DFT results

Q: What does PBE give for Cr3WHf9As (P6_3/mmc, hexagonal)?
A: The magnetic moment per formula unit is 0.00 μB.

Q: What does PBEsol give for Sr2RuSnO6 (P4/mmm) (remark: another spin order may be lower)?
A: The magnetic moment is 0.59 μB per formula unit.

Task: estimate the r²SCAN result for bismuth indate (Pna2_1, orthorhombic).
Answer: total spin moment per formula unit 0.00 μB

Q: What does vdW-DF2 give for YCo3B2 (P6/mmm)?
A: The total spin moment per formula unit is 0.00 μB.